Task: estimate the DFT (r2SCAN) result for tetragonal Rh4CaSr2As3 (P-4m2).
Answer: volume of the conventional unit cell 195.6 Å³, number of formula units Z 1 and volume per atom 19.56 Å³

Task: estimate the TM result for Ag2Cu (I4/mmm).
Answer: volume of the conventional unit cell (6 atoms) 89.94 Å³

Q: What does r²SCAN+rVV10 give for rhombohedral CrKSe2 (R-3m)?
A: The volume of the conventional unit cell (hexagonal axes) is 277.4 Å³ and the number of formula units Z is 3.

Q: What does DFT (r2SCAN) give for rhombohedral Ni2CoRuSi8 (R3m)?
A: The volume of the conventional unit cell (hexagonal axes) is 477.3 Å³ and the number of atoms in the cell is 36.

Task: estimate the GFN1-xTB (tight binding) result for tetragonal GaAl2P2As (I4mm).
Answer: volume of the conventional unit cell (12 atoms) 209.2 Å³

Q: What does r²SCAN+rVV10 give for SrLaTa2O3N3 (P1)?
A: The volume of the conventional unit cell is 262.0 Å³ and the number of formula units Z is 2.

Q: What does DFT (PBEsol) give for Hg3Mg2Te5 (R-3m)?
A: The volume of the conventional unit cell (hexagonal axes) is 807.5 Å³ and the number of atoms in the cell is 30.

Task: estimate the DFT (r2SCAN) result for KRuO3 (R-3).
Answer: volume of the conventional unit cell (hexagonal axes) 435.0 Å³, number of formula units Z 6 and volume per atom 14.50 Å³

Task: estimate the PET-OMAD-S+D3(BJ) (machine-learned potential) result for monoclinic C8H18N4O6 (P2_1/c).
Answer: volume of the conventional unit cell (Z = 2) 578.8 Å³

Q: What does SG4 give for SrCaMo2O8 (I-4)?
A: The volume of the conventional unit cell is 329.1 Å³, the number of formula units Z is 2 and the volume per atom is 13.71 Å³.

Q: What does DFT (r2SCAN) give for K2Ag2Au (Immm)?
A: The volume of the conventional unit cell is 281.2 Å³, the number of formula units Z is 2 and the volume per atom is 28.12 Å³.

Q: What does hybrid DFT (HSE06) give for orthorhombic zinc tin phosphide (Pmc2_1)?
A: The volume of the conventional unit cell (Z = 2) is 182.1 Å³.

Q: What does PET-OMAD-S (machine-learned potential) give for α-silicon nitride?
A: The volume of the conventional unit cell is 295.1 Å³ and the number of atoms in the cell is 28.

Task: estimate the PET-OMAD-S (machine-learned potential) result for ZrTiGe2O8 (Immm).
Answer: volume of the conventional unit cell 252.2 Å³ and number of formula units Z 2

Task: estimate the PET-MAD-S 1.6 (machine-learned potential) result for monoclinic Ga3InN4 (Pm).
Answer: volume of the conventional unit cell 98.85 Å³ and number of formula units Z 1

Task: estimate the hybrid DFT (HSE06) result for SnSi4Se6S4 (I-4).
Answer: volume of the conventional unit cell 1142 Å³ and number of formula units Z 2